First-principles data

Calculations on tetragonal AgCd2GaO4 in I-42m with DFT-r2SCAN yield an energy above hull (E_hull) of 80 meV per atom, an atomization energy per atom of 3.66 eV/atom, a DOS at the Fermi level of 0.011 per eV per atom, a bare electronic specific heat coefficient γ of 0.24 mJ/(mol K²) and a theoretical density of 6.53 g cm⁻³.
With DFT-r2SCAN, we obtain for tetragonal VFeGa in I4mm an energy above hull (E_hull) of 101 meV per atom, an atomization energy per atom of 4.18 eV/atom, a DOS at the Fermi level of 0.79 per eV per atom, a bare electronic specific heat coefficient γ of 5.61 mJ/(mol K²) and a theoretical density of 7.56 g cm⁻³.
With PBEsol+DMFT, we obtain for A15 Nb3Si an electronic specific heat coefficient of 13.532 mJ/(mol K²). Experimentally, it has a Sommerfeld coefficient of 24 mJ/(mol K²) (A15).
With DFT-r2SCAN, we obtain for Y4Sc3 in C2/m an energy above hull (E_hull) of 96 meV per atom, an atomization energy per atom of 3.98 eV/atom, a DOS at the Fermi level of 1.21 per eV per atom, a bare electronic specific heat coefficient γ of 20.02 mJ/(mol K²) and a theoretical density of 3.90 g cm⁻³.
Calculations on rhombohedral Sc8C3O4N in R-3m with DFT-r2SCAN yield an energy above hull (E_hull) of 2 meV per atom, an atomization energy per atom of 6.77 eV/atom, a DOS at the Fermi level of 0.13 per eV per atom, a bare electronic specific heat coefficient γ of 4.8 mJ/(mol K²) and a theoretical density of 4.19 g cm⁻³.
Calculations on Pd5Sb2 in C2/m with DFT-r2SCAN yield an energy above hull (E_hull) of 16 meV per atom, an atomization energy per atom of 4.09 eV/atom, a DOS at the Fermi level of 0.42 per eV per atom, a bare electronic specific heat coefficient γ of 7.00 mJ/(mol K²), a theoretical density of 10.83 g cm⁻³ and a ΔE_f with SOC of -0.424 eV/atom. Experimentally, Pd5Sb2 (stibiopalladinite, P63cm) has a density of 10.8 g/cm³ (calculated from X-ray cell).
Calculations on orthorhombic PdCo2PtGe2 in Amm2 with PBEsol+DMFT yield an electronic specific heat coefficient of 32.100 mJ/(mol K²).
With DFT-r2SCAN, we obtain for monoclinic La11Pd4Ge6 in C2/m an energy above hull (E_hull) of 42 meV per atom, an atomization energy per atom of 4.84 eV/atom, a DOS at the Fermi level of 0.54 per eV per atom, a bare electronic specific heat coefficient γ of 26.7 mJ/(mol K²) and a theoretical density of 6.81 g cm⁻³.
With first-order quasi-harmonic phonons in HSE06 (with r²SCAN's k-mesh correction), we obtain for CuAlTe2 in I-42d a B_Reuss at 300 K from HSE06 of 50.3 GPa, a mean linear thermal expansion coefficient from 300 to 1000 K calculated with HSE06 of 10.3 10⁻⁶/K, an average linear thermal expansion coefficient at 300 K (HSE06) of 9.7 10⁻⁶/K, a mode-averaged Gruneisen parameter ⟨γ⟩ from HSE06 at T = 300 K of 1.07, a specific heat at constant pressure at 300 K calculated with HSE06 of 94.8 J/(mol K) and a HSE06 thermal pressure coefficient at 300 K of 1.51 MPa/K. Experiment gives it a linear thermal expansion coefficient of 9.13 10⁻⁶/K (chalcopyrite, powder, 298 K, average over directions, (2a+c)/3, X-ray diffraction).
Calculations on La3AlO6 in Cmc21 with r²SCAN, quasi-harmonic to first order, at constant pressure, with the electrons' part, if any yield a r2SCAN-calculated heat capacity Cp at 300 K of 203 J/(mol K).
With PBEsol+DMFT, we obtain for AlB2-type TiB2 in P6/mmm an electronic specific heat coefficient of 1.143 mJ/(mol K²). When it is measured, the Sommerfeld coefficient is 1.401 mJ/(mol K²).
Calculations on pyrochlore Lu2Ru2O7 with DFT-r2SCAN yield a volume V at T = 300 K of 11.66 Å^3/atom, a ρ(300 K) of 8.59 g cm⁻³, a static bulk modulus of 216 GPa, an inverse compressibility at 0 K of 211 GPa, an inverse compressibility at 300 K of 208 GPa and an isobaric heat capacity at 300 K of 217 J/(mol K).